## Fe₃Sc₂Si₄ in P2₁/c, #14
r2SCAN results
E_f: -0.48 eV atom⁻¹

## VTiHfSe₆ in Cm, #8, 2D form, 1 monolayer
vdW-DF-cx results
remark: doubtful: it includes the strain energy of another functional's geometry
E_f: -0.99 eV atom⁻¹